Ba3ZrSnO6 (R-3c) | r2SCAN meta-GGA | computed EP at the smallest direct gap 0.06 eV